{"formula": "GaLaSi", "sg": "P3m1", "xc": "r2SCAN", "bulk modulus [GPa]": 74}
{"formula": "AlPdPtY", "sg": "P6_3mc", "xc": "r2SCAN", "bulk modulus [GPa]": 125}
{"formula": "C2In2NbTa3", "sg": "P3m1", "xc": "r2SCAN", "bulk modulus [GPa]": 183}
{"formula": "CdO2SSeZn3", "sg": "P1", "xc": "SevenNet-0 (machine-learned potential)", "bulk modulus [GPa]": 73}
{"formula": "GdHg5", "sg": "Cmmm", "xc": "r2SCAN", "bulk modulus [GPa]": 53}
{"formula": "Ir4NbSi3Y2", "sg": "P-4m2", "xc": "r2SCAN", "bulk modulus [GPa]": 191}
{"formula": "hexagonal B2Mg", "xc": "r2SCAN+rVV10", "bulk modulus [GPa]": 154, "expt.": "bulk modulus = 151 GPa"}
{"formula": "FeGeMoO6", "sg": "P4_2nm", "xc": "r2SCAN+U", "bulk modulus [GPa]": 240}